First-principles data

* Ba3RhSe5 [#14]: r²SCAN net magnetic moment 0.00 μB per atom
* ZrPd4Zn2Ga [P4/mmm]: r²SCAN reflectance (450 nm) 48 %, reflectance (550 nm) 44 %, reflectance (633 nm) 41 %, reflectance (650 nm) 41 %
* BaPdTeO6 [#149], antisite Ba on the Pd sublattice: r2SCAN with HSE06 band edges (remark: further charges may be stable) zero phonon line (electron capture at charge -1) 1.60 eV, relaxation energy (electron capture at charge -1) 0.81 eV, mean phonon energy (electron capture at charge -1) 50 meV, lower bound on the Huang Rhys factor (electron capture at charge -1) 16.4, classical barrier to nonradiative capture (electron capture at charge -1) 0.19 eV, emission peak if radiative (electron capture at charge -1) 0.79 eV
* BaSrPuO6 [P312]: r2SCAN shifted to the HSE06 gap calculated onset above band gap 0.05 eV, onset of direct absorption at 10 per μm 3.70 eV, direct absorption at 589 nm 0.00 per μm, efficiency of an ideal solar cell 0.5 μm thick by direct absorption 10.3 %
* CuSi2P3 [#9], at a temperature of 600 K: r²SCAN lattice thermal conductivity 11 W/(m K), isotopically pure lattice thermal conductivity 11 W/(m K), lattice thermal conductivity in 100 nm grains 4.4 W/(m K), lattice thermal diffusivity 4.9 mm²/s, isochoric heat capacity 2.20 MJ/(m³ K), heat capacity weighted anharmonic linewidth percent of frequency 1.5
* Sn2Ge3C [P3m1], +2.4% biaxial strain in the (10-10) plane, other dimensions held: MACE-MPA-0 (machine-learned potential) (remark: without LO-TO splitting) highest zone-center phonon frequency 431 cm⁻¹
* Mg5AgIn6 [#71]: r²SCAN (remark: metallic, and in good metals electrons carry most of the heat) bulk over shear modulus 3.08, longitudinal sound speed 3.57 km/s, transverse sound speed 1.70 km/s, mean sound speed 1.91 km/s, Debye temperature 202 K, minimum lattice thermal conductivity 0.49 W/(m K)
* orthorhombic Ag2BaSnSe4 (010) on top of cubic Mg2Sn (111): r2SCAN+rVV10 work of separation 0.42 J/m², shortest distance across 2.62 Å, interface dipole 0.92 eV
* La8GeAs3Se4 [R-3m]: r2SCAN+rVV10 permittivity at 633 nm (ε1) 5.5, permittivity at 633 nm (ε2) 3.9
* β-Zr2N2S, at a temperature of 600 K: r²SCAN frequency below which heat is carried in 100 nm grains (50%) 130 cm-1, frequency below which heat is carried in 100 nm grains (90%) 278 cm-1
* BaNiIn [#11]: r2SCAN+rVV10 interband ε2 (3 eV) 7.5, interband ε2 (5 eV) 5.0
* Ru2Si [#139]: a learned potential, on a structure that the potential relaxed and DFT didn't volume by a learned potential, on a structure that it relaxed and DFT didn't 12.77 Å³ per atom, formation energy by a learned potential, on a structure that it relaxed and DFT didn't -0.355 eV per atom, energy above rivals by a learned potential, on a structure that it relaxed and DFT didn't 82 meV per atom
* film of cubic ScN (100) on tetragonal NiF2 (110): r2SCAN+rVV10 with HSE06 band edges valence offset (film less substrate) 3.80 eV, conduction offset (film less substrate) -1.27 eV
* CaYSi4 [#71]: r²SCAN states at the Fermi level 0.42 per eV per atom
* La2Cu2Zn [#71]: BEEF-vdW density of states within about 0.2 eV of the Fermi level 0.872 states/eV per atom
* Ti2Nb4Mo3 [#164]: r²SCAN unscreened plasma energy of free electrons 4.84 eV, lowest plasmon 10.82 eV, plasmonic quality −ε1/ε2 at 633 nm 0.09, sunlight absorbed by an opaque piece 32 %, daylight through a 10 nm film 17 %, width of hyperbolic range 0.00 eV
* Tb3InS6 [#58]: r²SCAN elastic constant (C44) 43.0 GPa, elastic constant (C55) 41.7 GPa, elastic constant (C66) 39.6 GPa
* MnP-type PtGe [Pnma], -3% biaxial strain in the (001) plane: PBEsol lowest optical phonon at the zone centre (negative if imaginary) 62.64 cm⁻¹
* Pb2MgSnTe4 [#160], biaxial ε_∥ = -1%, (11-20) plane: LDA energy relative to the unstrained cell 1.788 meV/atom, mean in-plane stress, positive in tension -0.945 GPa
* wurtzite-derived BeSiN2(210) surface: r²SCAN surface energy 2.69 J/m²
* Ca3AlN3 [#14], Fe substituting for Al, defect formation energy minimized over growth conditions: r2SCAN with HSE06 band edges (remark: further charges may be stable) formation energy with Fermi level in mid gap 0.89 eV
* Ni14CuAl [#38]: r²SCAN nearest neighbours (Ni–Al) 2.46 Å, nearest neighbours (Ni–Cu) 2.46 Å, nearest neighbours (Ni–Ni) 2.46 Å
* ScMnGa [P63/mmc]: r²SCAN mean Bader charge (Sc) 1.43 e, mean Bader charge (Mn) -0.12 e, mean Bader charge (Ga) -1.31 e
* AlN (0001) contacted by ZrOs2: r2SCAN with HSE06 band edges (remark: this method failed its lab check) electron barrier 2.98 eV, hole barrier 2.63 eV
* Zn6Te5O [P31m]: r²SCAN formation energy -0.64 eV per atom
* C12H8MnN10 [#2]: r2SCAN+rVV10 electron mass (along c) 2.8 m_e, electron mass (normal to the bc plane) 8.6 m_e, electron mass (normal to the ac plane) 31 m_e
* Y5ZnSe4 [#87]: r²SCAN mean Bader basin volume (Y) 16.5 Å³, mean Bader basin volume (Zn) 33.1 Å³, mean Bader basin volume (Se) 31.9 Å³
* Hf2N2S [#164], interstitial H atom, defect formation energy minimized over growth conditions: r2SCAN with HSE06 band edges formation energy with Fermi level at valence band top (charge +1) 0.54 eV, formation energy with Fermi level at valence band top (charge -1) 2.93 eV
* La3Ga2Al4 [#12]: r²SCAN formation energy -0.63 eV per atom
* Ba2ZrTaS6 [#14]: r²SCAN states at the Fermi level 0.22 per eV per atom
* Fe2Ge3O8 [#12]: r2SCAN+U mean Bader charge (Fe) 1.50 e, mean Bader charge (Ge) 2.51 e, mean Bader charge (O) -1.32 e
* Sc2TeS2 [#71], interstitial Ag atom: a hydrogen-like model (on r2SCAN+rVV10's band mass) (remark: a hydrogen-like estimate) defect's donor level, below the conduction-band bottom 0.03 eV, defect's deepest level, from the nearer band edge 0.03 eV